First-principles data

Cd3Zn2TeSe4 (C2); r2SCAN+rVV10; shear modulus G 19 GPa; Young modulus 51 GPa
MoAl3 (C2/m); r2SCAN meta-GGA; shear modulus G 107 GPa; Young modulus 259 GPa; negative ratio of transverse to axial strain 0.21; mass density 4.91 g/cm^3; bulk modulus B 147 GPa; universal anisotropy factor AU 0.33
CuMn2Cr2VS8 (Imm2); r2SCAN meta-GGA; shear modulus G 33 GPa; Young modulus 88 GPa
LaNiRuP2 (I-4m2); r2SCAN meta-GGA; shear modulus G 43 GPa; Young modulus 114 GPa